Compound & Space group & System & Method & Remark & Intragrain lattice thermal conductivity along a for a grain size of 100 nm [W m⁻¹ K⁻¹] & Intragrain lattice thermal conductivity along b for a grain size of 100 nm [W m⁻¹ K⁻¹] & c-axis κ$_{ph}$ within one 100 nm crystallite [W m⁻¹ K⁻¹] \\
\hline
Fe$_2$O$_5$Te & P2$_1$/c & 300 K & r2SCAN+U & - & 2.9 & 3.0 & 2.9 \\
SrGaTaO5 & C2/c & at 600 K & r2SCAN meta-GGA & - & 2.2 & 1.6 & 2.1 \\
Cu$_2$MgMnS$_4$ & I$\bar{4}$2m & 300 K & r2SCAN meta-GGA & metallic, and in good metals electrons carry most of the heat; the lattice part leaves out scattering by electrons, so may be too high & 4.6 & 4.6 & 3.6 \\
monoclinic CuF2 & P21/c & at 300 K & r2SCAN meta-GGA & - & 4.3 & 5.1 & 8.8 \\